Simulation summary

The 189Os Mössbauer spectrum of Na2Li2OsO6 in P-31m was studied in r²SCAN, where its isomer shift against a source of ¹⁸⁹Ir (Os) equals -2.81 mm/s. Hf on Si's site in zinc-blende GeSi in F-43m (in the growth that favours it most) was studied in r²SCAN with HSE06 band edges, where its formation energy with Fermi level in mid gap equals 4.18 eV. AgWSbO₆ in P3̄1c was studied in r²SCAN shifted to the HSE06 gap, where its refractive index at long wavelengths equals 2.20, its electronic permittivity equals 4.84, its refractive index at 589 nm equals 2.37, its birefringence at long wavelengths equals 0.128, its birefringence at 589 nm equals 0.204 and its onset of direct absorption at 1 per μm equals 2.23 eV. Ni incorporated on the Mg sublattice in Mg₂HgTe₃ in Cc (site 4a: 0 0.08 0) was studied in r²SCAN+rVV10 with HSE06 band edges, where its zero phonon line (hole capture at charge -1) equals 1.38 eV, its relaxation energy (hole capture at charge -1) equals 0.20 eV, its mean phonon energy (hole capture at charge -1) equals 16 meV, its lower bound on the Huang Rhys factor (hole capture at charge -1) equals 12.4, its classical barrier to nonradiative capture (hole capture at charge -1) equals 1.74 eV and its emission peak if radiative (hole capture at charge -1) equals 1.18 eV.